Calculated properties

| crystal | symmetry | system | functional | remark | result |
|---|---|---|---|---|---|
| ZnFeO2 | Cm | - | r²SCAN+U | - | density 5.26 g/cm³; energy above competing phases 50 meV/atom |
| amorphous Ga2O3 | - | H on O's site, mean over sites, Fermi level at the valence band's top, against H2 molecules and O2 molecules | HSE06 | this method failed its lab check; a learned potential made the glass | formation energy (charge +1) 0.61 eV; formation energy (charge 0) 5.19 eV; formation energy (charge -1) 8.26 eV |